CsSnI₃ (cesium tin iodide) (R3̄) was studied in HSE06 hybrid DFT, where its magnetic moment equals 0.00 μB per formula unit. Na3LiBe2F8 (P21/c) was studied in r2SCAN meta-GGA, where its magnetic moment equals 0.00 μB per formula unit. Within r2SCAN meta-GGA, HgAg₃Br₂F₆ (C2/m) is found to have a magnetic moment of 0.00 μB per formula unit. Within optB86b-vdW, LiNbF6 (R-3) is found to have a magnetic moment of 0.00 μB per formula unit. Th₂YGeSi₄ (Fdd2) was studied in HSE06 hybrid DFT, where its magnetic moment equals 0.00 μB per formula unit. Within r2SCAN meta-GGA, Pd₄NaCsP₄ (Amm2) is found to have a magnetic moment of 0.00 μB per formula unit. Within HSE06 hybrid DFT, HgCsOF (P2₁/m) is found to have a magnetic moment of 0.00 μB per formula unit. NbFeSn₂O₆ (P4/mmm) was studied in GGA-PBE (remark: another spin order may be lower), where its magnetic moment equals 3.12 μB per formula unit. Within r2SCAN meta-GGA, Pt₆NiHf (P4/mmm) is found to have a magnetic moment of 0.00 μB per formula unit. Within r²SCAN+U, NbSn₂MnO₈ (Cmmm) is found to have a magnetic moment of 0.00 μB per formula unit. Within r2SCAN meta-GGA, Zr2RuGa3 (Cm) is found to have a magnetic moment of 0.00 μB per formula unit. Li5NiCuSi2 (P3m1) was studied in r2SCAN meta-GGA, where its magnetic moment equals 0.00 μB per formula unit.